Simulation summary

Crystal & Space group & Theory & High-frequency dielectric constant & Refr. index & Δn & Below-gap reflectance & Electronic polarisability [Å³ per formula unit] & Maximum polar-mode LO frequency ωLO [cm-1] \\
\hline
CaGe(PO4)2 & C2/m & DFT (r2SCAN) & 2.87 & 1.69 & 0.025 & 0.066 & 12.7 & 1238 \\